With r2SCAN, we obtain for Ti4Rh15Sn [P4/mmm] a cell volume V of 283.6 Å³, a number of formula units Z of 1 and a volume per atom of 14.18 Å³. Calculations on In2AlSb3 [I-4m2] with r²SCAN+rVV10 yield a cell volume V (Z = 2) of 392.4 Å³. Calculations on Ca2Ga2Se5 [P-3m1] with r²SCAN+rVV10 yield a cell volume V (9 atoms) of 232.5 Å³ and a volume per atom of 25.83 Å³. With EAM (force field), we obtain for Zr4PdAu [I422] a cell volume V of 262.4 Å³ and a number of atoms in the cell of 12. Calculations on Ru2ZrSn [Fm-3m] with r2SCAN yield a cell volume V of 266.4 Å³, a number of formula units Z of 4 and a volume per atom of 16.65 Å³. Calculations on Rb2LiTlCl6 [Fm-3m] with r²SCAN+rVV10 yield a cell volume V (40 atoms) of 1058 Å³. Calculations on La3InSn3 [C2/m] with PBEsol yield a cell volume V (Z = 4) of 826.2 Å³ and a volume per atom of 29.51 Å³. With PET-OMat-S (machine-learned potential), we obtain for CsAu2Br3 [Cmcm] a cell volume V of 879.9 Å³ and a number of formula units Z of 4. Calculations on TiWSi4 [Amm2] with PBE yield a cell volume V of 170.0 Å³ and a number of formula units Z of 2. With Stillinger-Weber (force field), we obtain for ordered ZnS0.75Se0.25 [P-4m2] a cell volume V of 164.9 Å³ and a number of atoms in the cell of 8. Calculations on TaNbCN [P63mc] with PBEsol yield a cell volume V of 87.76 Å³, a number of atoms in the cell of 8 and a volume per atom of 10.97 Å³. Calculations on Sc3Al2N5 [R-3m] with PBEsol yield a cell volume V (hexagonal axes) of 301.3 Å³ and a number of formula units Z of 3. With PBEsol, we obtain for GaBiSe4 [Cmmm] a cell volume V of 321.7 Å³ and a number of formula units Z of 2. Calculations on K2Ca(CO3)2 [R-3m] with r2SCAN yield a cell volume V (hexagonal axes, Z = 3) of 451.4 Å³ and a volume per atom of 13.68 Å³. Calculations on Zr3Si3N8 [R3] with r2SCAN yield a cell volume V (hexagonal axes, Z = 3) of 496.9 Å³. With PBEsol, we obtain for CrFeCoSn [F-43m] (remark: doubtful) a cell volume V of 209.6 Å³ and a number of atoms in the cell of 16.